Computed values

Nb5Ag (Cmmm), +3% strain applied along the [100] axis by r2SCAN -> mean density of states in a window of roughly ±0.2 eV centred on EF 0.902 states/eV per atom, energy difference ΔE with respect to the unstrained lattice 6.271 meV per atom, uniaxial stress σ (positive in tension) 3.325 GPa
LaYIr2P2O2 (P4mm) by r2SCAN (remark: metallic, and in good metals electrons carry most of the heat) -> bulk modulus divided by modulus of rigidity 2.13, longitudinal elastic wave velocity (vl) 4.83 km s⁻¹, shear-wave speed cs 2.60 km s⁻¹, mean sound speed 2.90 km s⁻¹, TD 339 K, minimum phonon thermal conductivity 0.86 W m-1 K-1
Ca2NiSi3 (Fmmm) by r2SCAN -> resistivity temperature coefficient α at 300 K 0.40 % per K, electrical resistivity at 77 K 2.7 uOhm cm, electrical resistivity ρ at 300 K of a 8 nm wire oriented along the most favourable of the three axes 35 uOhm cm, 300 K current-weighted mean free path of conduction electrons 8.5 nm, transport relaxation time τtr (Drude model, 300 K) 16 fs, electronic thermal conductivity from the Wiedemann–Franz law at 300 K 27 W m-1 K-1
Y2OI3 (C2/m) by r2SCAN+SOC -> spin-orbit-induced spin splitting in the valence band 0.00 meV, valence-band spin-splitting constant 0.00 eV Å, spin splitting ΔCB 0.00 meV, coefficient α of the linear-in-k spin splitting in the conduction band 0.00 eV Å
Zr6FeSn2 (P-62m) by r2SCAN -> N(EF) including spin-orbit coupling 0.96 per eV per atom
Ag2CrO2 (P-3m1) by r2SCAN+DMFT at 600 K with no U on the anions -> ratio of DMFT to DFT optical spectral weight up to 0.5 eV 67 %, T_vis of a 10 nm film from DMFT 69.7 %, fraction of incident solar energy absorbed by the flat metal surface in DMFT 55 %, optical absorption coefficient α at λ = 633 nm (DMFT) 14.4 per μm, DMFT reflectance at 633 nm 33 %, calculated paramagnetic-state gap in the dynamical mean-field theory calculation of optical properties 0.0 eV
ordered W0.25Mo0.75Se2 (P-6m2), under biaxial strain of -3% in the (0001) plane by rev-vdW-DF2 -> V/N 19.6 Å^3/atom
CaHfIrAl (F-43m) by PET-MAD-S 1.6 (machine-learned potential) -> V/N 17.9 Å^3/atom